When Ag5(SeO4)F2 [Amm2, #38] is calculated with r2SCAN meta-GGA, the distance between the nearest selenium and oxygen atoms is 1.68 angstrom and the distance between the nearest silver and fluorine atoms is 2.32 angstrom. We ran r2SCAN meta-GGA on Ba3Au8Zn3 [C2/m, #12] and found that its distance between the nearest gold and zinc atoms is 2.56 angstrom and its distance between the nearest barium and gold atoms is 3.17 angstrom. We ran r²SCAN+U on GeVO2 [C2/m] and found that its distance between the nearest vanadium and oxygen atoms is 1.99 angstrom and its distance between the nearest germanium and oxygen atoms is 2.12 angstrom. When Zr2Sn [P4/nmm, #129] is calculated with r2SCAN meta-GGA, the NN Zr–Zr separation is 2.93 angstrom and the distance between the nearest zirconium and tin atoms is 2.95 angstrom. When Li2CoAgH6 [P-3m1] is calculated with r2SCAN meta-GGA, the distance between the nearest cobalt and hydrogen atoms is 1.53 angstrom, the distance between the nearest lithium and hydrogen atoms is 1.99 angstrom and the distance between the nearest silver and hydrogen atoms is 2.11 angstrom. When TlAgYCl5 [C2/c, #15] is calculated with r²SCAN+rVV10, the distance between the nearest silver and chlorine atoms is 2.55 angstrom, the distance between the nearest yttrium and chlorine atoms is 2.61 angstrom and the distance between the nearest thallium and chlorine atoms is 3.10 angstrom. We ran r2SCAN meta-GGA on RbNaOsO4 [I-4, #82] and found that its distance between the nearest osmium and oxygen atoms is 1.77 angstrom, its distance between the nearest sodium and oxygen atoms is 2.30 angstrom and its distance between the nearest rubidium and oxygen atoms is 2.99 angstrom. When Fr2TiAs2 [Ibam] is calculated with r²SCAN+rVV10, the distance between the nearest titanium and arsenic atoms is 2.48 angstrom and the distance between the nearest francium and arsenic atoms is 3.75 angstrom. When MoPt6Ag [P4/mmm, #123] is calculated with r2SCAN meta-GGA, the distance between the nearest molybdenum and platinum atoms is 2.73 angstrom, the NN Pt–Pt separation is 2.73 angstrom and the distance between the nearest platinum and silver atoms is 2.80 angstrom. We ran r²SCAN+rVV10 on C8H11N9O5 [P2_1/m, #11] and found that its distance between the nearest hydrogen and oxygen atoms is 0.97 angstrom, its distance between the nearest hydrogen and nitrogen atoms is 1.04 angstrom, its distance between the nearest carbon and hydrogen atoms is 1.08 angstrom, its distance between the nearest oxygen and nitrogen atoms is 1.22 angstrom, its distance between the nearest carbon and oxygen atoms is 1.24 angstrom and its distance between the nearest carbon and nitrogen atoms is 1.32 angstrom. We ran r2SCAN meta-GGA on copper oxysulfate [Pnnm, #58] and found that its distance between the nearest sulfur and oxygen atoms is 1.46 angstrom and its distance between the nearest copper and oxygen atoms is 1.81 angstrom. When CsFeTiSe3 [P2_1/m, #11] is calculated with r²SCAN+rVV10, the distance between the nearest iron and selenium atoms is 2.40 angstrom, the distance between the nearest titanium and selenium atoms is 2.53 angstrom and the distance between the nearest cesium and selenium atoms is 3.51 angstrom. We ran r2SCAN meta-GGA on Ta13Sn3 [Amm2, #38] and found that its NN Ta–Ta separation is 2.80 angstrom and its distance between the nearest tantalum and tin atoms is 2.84 angstrom. When LaPtZn [P-6m2, #187] is calculated with r2SCAN meta-GGA, the distance between the nearest platinum and zinc atoms is 2.56 angstrom and the distance between the nearest lanthanum and platinum atoms is 3.23 angstrom. When La4MnGa12 [Im-3m] is calculated with r2SCAN meta-GGA, the distance between the nearest manganese and gallium atoms is 2.73 angstrom, the NN Ga–Ga separation is 2.83 angstrom and the distance between the nearest lanthanum and gallium atoms is 3.16 angstrom. We ran r2SCAN meta-GGA on MgZn2SeO6 [C2/c, #15] and found that its distance between the nearest selenium and oxygen atoms is 1.77 angstrom, its distance between the nearest zinc and oxygen atoms is 1.91 angstrom and its distance between the nearest magnesium and oxygen atoms is 2.02 angstrom. When Na3Tb2ScTe6 [C2/m, #12] is calculated with r²SCAN+rVV10, the distance between the nearest scandium and tellurium atoms is 2.97 angstrom, the distance between the nearest terbium and tellurium atoms is 3.07 angstrom and the distance between the nearest sodium and tellurium atoms is 3.17 angstrom. We ran r2SCAN meta-GGA on Y2Rh5Ge2Bi [P4/mbm, #127] and found that its distance between the nearest rhodium and germanium atoms is 2.47 angstrom, its distance between the nearest yttrium and germanium atoms is 2.83 angstrom and its distance between the nearest rhodium and bismuth atoms is 2.90 angstrom. We ran r²SCAN+rVV10 on Cs3Tl2Br9 [P-3m1] and found that its distance between the nearest thallium and bromine atoms is 2.65 angstrom and its distance between the nearest cesium and bromine atoms is 3.83 angstrom. We ran r²SCAN+rVV10 on palladium dioxide [P-3m1, #164] and found that its distance between the nearest palladium and oxygen atoms is 2.01 angstrom. We ran r²SCAN+U on MnIn2SnO6 [R3, #146] and found that its distance between the nearest tin and oxygen atoms is 2.05 angstrom, its distance between the nearest indium and oxygen atoms is 2.12 angstrom and its distance between the nearest manganese and oxygen atoms is 2.12 angstrom. When K4CoMo4O15 [P-1, #2] is calculated with r²SCAN+U, the distance between the nearest molybdenum and oxygen atoms is 1.73 angstrom, the distance between the nearest cobalt and oxygen atoms is 2.07 angstrom and the distance between the nearest potassium and oxygen atoms is 2.62 angstrom. We ran r2SCAN meta-GGA on copper(II) phosphate [R3, #146] and found that its distance between the nearest phosphorus and oxygen atoms is 1.47 angstrom and its distance between the nearest copper and oxygen atoms is 1.90 angstrom. When Ba2ZrSe2S2 [I4/mmm] is calculated with r²SCAN+rVV10, the distance between the nearest zirconium and sulfur atoms is 2.49 angstrom, the distance between the nearest zirconium and selenium atoms is 2.71 angstrom and the distance between the nearest barium and selenium atoms is 3.21 angstrom. We ran r²SCAN+U on Ruddlesden–Popper Sr2FeO3F and found that its distance between the nearest iron and oxygen atoms is 1.91 angstrom, its distance between the nearest strontium and oxygen atoms is 2.46 angstrom and its distance between the nearest strontium and fluorine atoms is 2.48 angstrom. When C16H14IN5 [P2_1, #4] is calculated with r²SCAN+rVV10, the distance between the nearest hydrogen and nitrogen atoms is 1.02 angstrom, the distance between the nearest carbon and hydrogen atoms is 1.08 angstrom, the NN N–N separation is 1.29 angstrom, the distance between the nearest carbon and nitrogen atoms is 1.33 angstrom, the NN C–C separation is 1.39 angstrom and the distance between the nearest carbon and iodine atoms is 2.11 angstrom. When C7NClF4 [Pca2_1, #29] is calculated with r²SCAN+rVV10, the distance between the nearest carbon and nitrogen atoms is 1.16 angstrom, the distance between the nearest carbon and fluorine atoms is 1.33 angstrom, the NN C–C separation is 1.38 angstrom and the distance between the nearest carbon and chlorine atoms is 1.70 angstrom. We ran r²SCAN+rVV10 on Sn2GeF8 [C2/m, #12] and found that its distance between the nearest germanium and fluorine atoms is 1.80 angstrom and its distance between the nearest tin and fluorine atoms is 2.09 angstrom. We ran r2SCAN meta-GGA on CaIrSn [P4/nmm] and found that its distance between the nearest iridium and tin atoms is 2.69 angstrom and its distance between the nearest calcium and iridium atoms is 3.10 angstrom. When Nb2FeCoIr2Zn2 [P-4m2, #115] is calculated with r2SCAN meta-GGA, the distance between the nearest cobalt and zinc atoms is 2.64 angstrom, the distance between the nearest iridium and zinc atoms is 2.64 angstrom, the distance between the nearest niobium and iron atoms is 2.64 angstrom and the distance between the nearest niobium and iridium atoms is 2.64 angstrom. We ran r2SCAN meta-GGA on TaNi3Pt4 [I4/mmm, #139] and found that its distance between the nearest nickel and platinum atoms is 2.62 angstrom and its distance between the nearest tantalum and platinum atoms is 2.69 angstrom. We ran r2SCAN meta-GGA on Mg6PtAu2 [Immm] and found that its distance between the nearest magnesium and platinum atoms is 2.68 angstrom and its distance between the nearest magnesium and gold atoms is 2.76 angstrom.